Computed values

InGa₅ in Immm
functional: r2SCAN meta-GGA
plasma frequency: 7.31 eV
rms Fermi velocity: 11.3 ×10⁵ m/s
resistivity times mean free path: 11.1 ×10⁻¹⁶ Ω m²
lowest plasma frequency: 6.46 eV
highest plasma frequency: 7.77 eV
resistivity times mean free path along best axis: 10.0 ×10⁻¹⁶ Ω m²

AcBrCl₂ in Pm
functional: r2SCAN+rVV10
bulk modulus: 32 GPa

ZnMnF₄ in Cc
functional: r2SCAN+U
mean spins with what they induce (Mn): 5 μB

In₅AlP₄As₂ in P3m1
functional: mTASK
mean electron effective mass: 0.13 m_e

yttrium tritelluride in P2₁/m
functional: r2SCAN+rVV10
bulk modulus: 30 GPa

KCdPuTe3 in Cmcm
functional: r2SCAN+rVV10
hole mass (along c): 0.35 m_e
hole mass (along a): 0.79 m_e
hole mass (along b): 1.4 m_e

ordered Ba₀.₅Sr₀.₅Ir₂Ge₂ in Cmmm
functional: HISS
density of states within about 0.2 eV of the Fermi level: 0.191 states/eV per atom

wurtzite beryllia
functional: r2SCAN+rVV10
highest phonon at Γ with LO-TO splitting: 1117 cm⁻¹
experimental value: zone-centre LO phonon 1085 cm⁻¹ (wurtzite, single crystal, A1)

B₅NAs₂Sb₂ in R3m
functional: HSE06 hybrid DFT
formation energy: 0.40 eV/atom

Cd2GeSiAs4 in I-4
functional: r2SCAN + spin-orbit coupling
remark: The undoped crystal's own electrons and holes change the coefficient by 10 μV/K or more up to 10¹⁸ per cm³ at 900 K, and the second set's often at heavier doping and lower temperature too. Those values hang on the gap, and on giving electrons and holes the same relaxation time. r2SCAN usually makes a gap too narrow. HSE06 gives these bands a gap of 1.01 eV
undoped Seebeck coefficient (600 K): -364 μV/K
undoped Seebeck coefficient (900 K): -250 μV/K

melt-quenched amorphous Zr–Bi–Ti–O (17.9 at.% Zr, 14.3 at.% Bi, 3.6 at.% Ti and 64.3 at.% O)
functional: r2SCAN+rVV10
remark: a learned potential made the glass
density: 6.81 g/cm³

ordered Hg₀.₅Zn₀.₅Te in Pmn2₁
functional: r2SCAN + spin-orbit coupling
remark: The undoped crystal's own electrons and holes change the coefficient by 10 μV/K or more up to 10¹⁸ per cm³ at 600 K and up to 10¹⁹ at 900 K, and the second set's often at heavier doping and lower temperature too. Those values, of which some even have their sign reversed, hang on the gap, and on giving electrons and holes the same relaxation time. r2SCAN usually makes a gap too narrow. HSE06 gives these bands a gap of 0.72 eV
undoped Seebeck coefficient (c, 300 K): -547 μV/K
undoped Seebeck coefficient (c, 600 K): -283 μV/K
undoped Seebeck coefficient (c, 900 K): -193 μV/K

beryllium peroxide in Pa-3, +2% biaxial strain in the (001) plane, other dimensions held
functional: B1WC
calculated smallest direct gap: 6.156 eV

Zn2GeS4 in I-42m, (101) surface
functional: r2SCAN meta-GGA
surface ionization energy: 6.54 eV

MnCo₇ in Fm-3m, Co vacancy (V(Co)) diffusion, path: the easiest
functional: r2SCAN on a learned potential's paths
migration barrier: 0.94 eV

Pb3HgSTe3 in R3m
functional: HSE06 hybrid DFT
mean electron effective mass: 0.19 m_e